DFT results

Formula & Symmetry & System & Functional & Remark & Result \\
\hline
Ge2ReO6 & P-31m, no. 162 & - & r²SCAN & - & density 8.00 g cm⁻³; energy relative to the most stable decomposition products 110 meV atom⁻¹; cohesive energy 5.24 eV/atom \\
Al3CuP2Se2 & P-4m2, no. 115 & - & HSE06 with spin–orbit coupling & - & relaxation-time-normalized electrical conductivity of the undoped crystal at 900 K 0.00011 ×10¹⁸ per Ω m s \\
Ba4Ag5Au2 & P2/m & - & r²SCAN & - & optical absorption per unit volume of a small spherical particle in water between 400 and 700 nm 31 μm²/μm³; optical absorption per unit volume of a small spherical particle in water between 700 and 1350 nm 8.3 μm²/μm³ \\
IrInSr2O6 & P21/c, no. 14 & (011) face, O termination above Sr & r²SCAN & - & WF 4.4 eV \\
Zr4FeCo & I422 & - & r²SCAN & - & net magnetic moment μ 0.0 μB per atom \\
RuNi2Cu2 & Imm2 & - & MACE-MPA-0 (machine-learned potential) & - & formation energy from the elements 0.1 eV/atom \\
In3Tl2KTe2Se4 & I4/mcm, no. 140 & (101) face & r2SCAN+rVV10 & - & γ_surf 0.4 J/m² \\
sodium octafluorotantalate & C2/c, no. 15 & - & r²SCAN & - & average frequency weighted by the Na partial VDOS 186 cm^-1; average frequency weighted by the Ta partial VDOS 196 cm^-1; average frequency weighted by the F partial VDOS 323 cm^-1 \\
Zn4OS3 & Pmn21, no. 31 & - & GGA-PBEsol & - & lowest optical phonon frequency at Γ (imaginary shown as negative) 71.37 cm^-1; mean electronic dielectric constant ε_∞ 5.955; direction-averaged n(0) 2.440 \\
Cu4Pd4Ba3 & I-43m, no. 217 & - & r²SCAN & - & imaginary part of the interband dielectric function at 3 eV 11; imaginary part of the interband dielectric function at 5 eV 4.7 \\
Li3CrO4 & P212121 & - & r2SCAN+U & - & principal EFG component V_zz at the Cr site 9.28 ×10²¹ V/m²; η_Q(Cr) 0.53; magnitude of e²qQ/h at the Cr site 33.7 MHz; position of the highest-frequency peak in the chromium NQR spectrum 17.6 MHz \\
Li(110) [Im-3m]/PrB6(111) [Pm-3m] & - & - & r2SCAN+rVV10 & - & W_sep 1.46 J/m²; closest atomic contact across the interface 2.23 angstrom; contact potential difference V_CPD -0.879 eV \\
AgRhIrO6 & P-31c & - & HSE & - & maximum absolute local magnetic moment on Ir (atomic-sphere integration) 0.76 Bohr magnetons; maximum absolute local magnetic moment on Rh (atomic-sphere integration) 0.59 Bohr magnetons; maximum absolute local magnetic moment on O (atomic-sphere integration) 0.35 Bohr magnetons \\
CaLa2YRu & P4/mmm & - & MACE-MPA-0 (machine-learned potential) & - & incompressibility 46 GPa \\
C10H8CdClN3O2 & P-1, no. 2 & - & r2SCAN+rVV10 & - & second-order elastic constant C45 2.6 GPa; second-order elastic constant C46 -0.9 GPa; second-order elastic constant C56 -1.2 GPa \\
InAu2Mg4 & R-3m, no. 166 & (10-11) face, 11.9 Å film & GGA-PBEsol & - & γ_surf 0.9 J/m² \\
Sr2InTaO6 & C2/m & Ti on Ta's site & r2SCAN with HSE06 band edges & further charges may be stable & unpaired-electron count n_unp at a net charge of +1 0.00; unpaired-electron count n_unp at a net charge of 0 1; unpaired-electron count n_unp at a net charge of -1 0.00; unpaired-electron count n_unp at a net charge of -2 1 \\
BiLi2RbBr3Cl3 & P1, no. 1 & +1% biaxial strain in the (100) plane, other dimensions held & r²SCAN & - & lowest optical phonon frequency at Γ (imaginary shown as negative) 36.70 cm^-1; mean electronic dielectric constant ε_∞ 2.888; direction-averaged n(0) 1.700 \\
CuCaSrO2Cl2 & I4mm, no. 107 & - & r2SCAN+U & - & magnitude of e²qQ/h at the Ca site 0.753 MHz; position of the highest-frequency peak in the calcium NQR spectrum 0.161 MHz; principal EFG component V_zz at the Cu site -9.74 ×10²¹ V/m²; η_Q(Cu) 0.00; magnitude of e²qQ/h at the Cu site 51.8 MHz; position of the highest-frequency peak in the copper NQR spectrum 25.9 MHz \\
CuBiSrTe3 & P21/m, no. 11 & - & r2SCAN+rVV10 & - & principal EFG component V_zz at the Sr site 1.68 ×10²¹ V/m²; η_Q(Sr) 0.53; magnitude of e²qQ/h at the Sr site 12.4 MHz; position of the highest-frequency peak in the strontium NQR spectrum 2.02 MHz; principal EFG component V_zz at the Bi site -14.0 ×10²¹ V/m²; η_Q(Bi) 0.47 \\
zinc ultraphosphate & P-1, no. 2 & (01-1) face, O (out of 3 O) termination above 2 O (out of 3 O) and O, from the bulk band edges & r²SCAN & - & surface ionization energy 9.4 eV \\
Au5Mg2P2 & P4/mmm, no. 123 & - & MS-B86bl & - & formation energy from the elements -0.2 eV/atom \\
GaCoLu & Pnma, no. 62 & (101) face & r²SCAN & on (101), with the saddle 0.36 eV below the gas & energy barrier for dissociating gaseous NH3 on the surface (r²SCAN) 0.00 eV \\
V2AlTlO8 & C2/m, no. 12 & - & r²SCAN & - & hydrostatic pressure coefficient of the energy gap 38.9 meV/GPa; calculated hydrostatic deformation potential of the gap (dE_g/dlnV) -3.38 eV; calculated direct-gap volume deformation potential a_V -2.60 eV; inverse volume compressibility 86.8 GPa \\
Zr2S3 & P21/m, no. 11 & - & r²SCAN & - & imaginary part of the interband dielectric function at 0.5 eV 33; imaginary part of the interband dielectric function at 0.75 eV 34; imaginary part of the interband dielectric function at 1 eV 35; imaginary part of the interband dielectric function at 1.25 eV 22; imaginary part of the interband dielectric function at 1.5 eV 12; imaginary part of the interband dielectric function at 2 eV 3.4 \\
Ag(111)/1L-MoTe2 & - & - & r2SCAN+rVV10 & - & work of adhesion W_adh for rigid separation 0.785 J/m²; height of the monolayer above the substrate surface 2.81 angstrom; contact work function 4.30 eV \\
SnGa3Rh2Ca2 & Cm, no. 8 & - & r²SCAN & - & mean net atomic charge of Ca from Bader analysis 1.38 e; mean net atomic charge of Rh from Bader analysis -1.23 e; mean net atomic charge of Ga from Bader analysis -0.05 e; mean net atomic charge of Sn from Bader analysis -0.13 e \\
Zr10Si3Sb3 & P-62m & - & r²SCAN & metallic, and in good metals electrons carry most of the heat & Pugh ratio (K/G) 2.39; longitudinal acoustic velocity 5.28 km s⁻¹; shear sound velocity 2.73 km s⁻¹; v_m 3.06 km s⁻¹; Debye temperature (Θ_D) 331 K; minimal lattice thermal conductivity (k_min) 0.79 W/(m·K) \\
BaCaMgWN4 & P-1 & - & r²SCAN & - & calculated direct gap E_g^dir 2.49 eV \\
Zn2AuAgZr2 & P-6m2, no. 187 & at 2.5 GPa & SOGGA & - & density of states N(E) averaged over approximately E_F ± 0.2 eV 0.507 states/eV per atom \\
La3In4Ge & I4/mcm & - & r²SCAN & elastically unstable & density 6.87 g cm⁻³ \\
MoS2(0001) [P63/mmc]/GeO2(100) [P42/mnm], coincidence cell 2 & - & - & r2SCAN+rVV10 & - & W_sep 0.308 J/m²; closest atomic contact across the interface 3.07 angstrom; interface dipole Δ -0.292 eV \\